Within PBEsol+DMFT, ZrRu₂Si₂ (I4/mmm) is found to have an electronic specific heat coefficient of 4.250 mJ/(mol K²).

Within r²SCAN+U, NiPtO3 (R-3) is found to have a S_vib(50 K) of 4.0 J/(mol K), a S_vib(100 K) of 18.5 J/(mol K), a S_vib(200 K) of 53.5 J/(mol K), a S_vib(298 K) of 86.0 J/(mol K), a S_vib(600 K) of 159.0 J/(mol K) and a S_vib(1000 K) of 219.5 J/(mol K).